Computed values

HSE06 run on bixbyite In2O3 (Ia-3, cubic), (Zn(In)–Zn(In)) defect complex finished: binding energy (positive if they attract) (Zn_In(0) + Zn_In(0) → Zn_In–Zn_In(0)) = 1.45 eV, binding energy (positive if they attract) (Zn_In(-1) + Zn_In(-1) → Zn_In–Zn_In(-2)) = -0.34 eV
HSE06 run on monoclinic HfO2 (P21/c), In on Hf's site next to Sr on Hf's site (remark: the host may rearrange around In_Hf–Sr_Hf(0); the host may rearrange around Sr_Hf(+1)) finished: binding energy (positive if they attract) (In_Hf(-1) + Sr_Hf(+1) → In_Hf–Sr_Hf(0)) = 0.79 eV
r2SCAN run on HfO4Zr (Pc, monoclinic), (Sr(Hf)–Ga(Hf)) defect complex, compositionally ordered alloy (remark: the host may rearrange around Ga_Hf–Sr_Hf(0)) finished: binding energy (positive if they attract) (Ga_Hf(0) + Sr_Hf(0) → Ga_Hf–Sr_Hf(0)) = 1.21 eV
HSE06 run on alpha-quartz O2Si, (As(Si)–As(Si)) defect complex (remark: the host may rearrange around As_Si–As_Si(-2)) finished: binding energy (positive if they attract) (As_Si(-1) + As_Si(-1) → As_Si–As_Si(-2)) = 0.53 eV
r2SCAN run on beta-N4Si3, (V(N)–O(N)) defect complex finished: binding energy (positive if they attract) (O_N(+1) + v_N(+1) → O_N–v_N(+2)) = -0.43 eV, binding energy (positive if they attract) (O_N(+1) + v_N(-1) → O_N–v_N(0)) = 1.51 eV
HSE06 run on GaInO4Zn (P2/m, monoclinic), (H(i)–W(In)) defect complex, compositionally ordered alloy (remark: W_In–H_i(+4) may not be converged; W_In(+3) may not be converged) finished: binding energy (positive if they attract) (Fermi level at the valence band's top) = -0.66 eV, binding energy (positive if they attract) (Fermi level at mid-gap) = -0.66 eV
HSE06 run on 4H-CSi (P6_3mc, hexagonal), (V(Si)–B(Si)) defect complex (remark: B_Si–v_Si(0) can rearrange into a lower defect; B_Si–v_Si can rearrange into a lower defect; v_Si can rearrange into a lower defect) finished: binding energy (positive if they attract) (B_Si(0) + v_Si(0) → B_Si–v_Si(0)) = 0.94 eV